Computed values

* orthorhombic Cs4Mg3H10 (Cmce, orthorhombic), Tb_Mg, Wyckoff site 8f, x = 0, y = 0.12, z = 0.84: hybrid DFT (HSE06) (remark: 4f levels left out) trap level Et − Ev (1+/0) 3.02 eV, trap depth Ec − Et (1+/0) 1.25 eV, trap level Et − Ev (0/1−) 4.04 eV, trap depth Ec − Et (0/1−) 0.23 eV
* cubic scandium oxide (Ia-3, cubic), V_O–V_O: hybrid DFT (HSE06) trap level Et − Ev (1+/0) 4.41 eV, trap depth Ec − Et (1+/0) 1.29 eV, trap level Et − Ev (0/1−) 5.26 eV, trap depth Ec − Et (0/1−) 0.43 eV
* NASICON-type RbSn2(PO4)3, Cl_O, Wyckoff site 18f, x = 0.09, y = 0.86, z = 0.7: hybrid DFT (HSE06) trap level Et − Ev (1+/1−) 4.55 eV, trap depth Ec − Et (1+/1−) 1.15 eV
* SiC (P3m1), As on Si's site, site 1b at 1/3 2/3 0.6: hybrid DFT (HSE06) trap level Et − Ev (1+/0) 2.58 eV, trap depth Ec − Et (1+/0) 0.05 eV; vs observed: SiC (4H, P63mc): defect level below the conduction band 67 meV (for As, donor, hexagonal site, Hall effect), defect level below the conduction band 66.8 meV (for As, donor, hexagonal site)
* stannite-type Cu2CdGeTe4, Cu_Cd: hybrid DFT (HSE06) trap level Et − Ev (0/1−) 0.04 eV, trap depth Ec − Et (0/1−) 0.65 eV
* monoclinic germanium monosulfide (P21/m, monoclinic), H_i: hybrid DFT (HSE06) (remark: The perfect crystal gains by a distortion that a defect or a carrier set off in another calculation, so it is probably unstable at 0 K, and these numbers are for the undistorted form) trap level Et − Ev (1+/0) 0.47 eV, trap depth Ec − Et (1+/0) 0.00 eV
* α-quartz GeO2 (P3121), Y on Ge's site next to interstitial H: hybrid DFT (HSE06) (remark: the host may rearrange around Y_Ge–H_i(+2)) trap level Et − Ev (2+/1+) 0.74 eV, trap depth Ec − Et (2+/1+) 4.72 eV
* orthorhombic Cd2ZnSe3 (Imm2, orthorhombic), Al_Zn: hybrid DFT (HSE06) trap level Et − Ev (1+/0) 1.69 eV, trap depth Ec − Et (1+/0) 0.02 eV